Computed values

crystal	space group	case	theory	remark	result
Cd3PCl3	P-3m1	-	r²SCAN+rVV10 and r²SCAN	-	strongest infrared line 116 cm-1; strongest infrared line's intensity 165 km/mol; total infrared intensity 1094 km/mol; highest polar longitudinal frequency 395 cm-1
WNbS2Te2	Cm	-	OFR2	-	density of states within about 0.4 eV of the Fermi level 0.457 states/eV per atom
hexagonal Cs4KNaSb2	P-6m2, hexagonal	-	r²SCAN+rVV10 shifted to the HSE06 gap	-	refractive index at 589 nm (across c) 2.63; refractive index at 589 nm (along c) 3.33
LaBi3Se6	P21/m	Pb on Bi's site, site 2e at 0.34 0.25 0.44, in the growth that favours it most	r²SCAN+rVV10 with HSE06 band edges	further charges may be stable	formation energy with Fermi level in mid gap 0.22 eV